At the HSE06 level, the tetragonal AlInAs₂(112) [zincblende (110)]/tetragonal CdSnAs₂(110) interface, lattice match 3 (remark: not checked against measurements) shows a valence band offset Ev(film) − Ev(substrate) of -0.30 eV and a conduction band offset Ec(film) − Ec(substrate) of 0.92 eV. At the r²SCAN+rVV10 with HSE06 band edges level, the 2H-AgAlO₂(10-10)/tetragonal AlGaAs₂(100) [zincblende (110)] interface shows a valence band offset Ev(film) − Ev(substrate) of -2.08 eV and a conduction band offset Ec(film) − Ec(substrate) of -0.958 eV. According to r²SCAN+rVV10 with HSE06 band edges, the hexagonal Si₃N₄(0001)/trigonal SrMg₂As₂(0001) interface has a valence band offset Ev(film) − Ev(substrate) of -0.55 eV and a conduction band offset Ec(film) − Ec(substrate) of 3.38 eV. At the r²SCAN+rVV10 with HSE06 band edges level, Fm-3m SrO(100) on Pmc21 ScAlN2(110) [wurtzite (10-10)], fit 3 shows a valence band offset Ev(film) − Ev(substrate) of -1.12 eV and a conduction band offset Ec(film) − Ec(substrate) of -0.553 eV.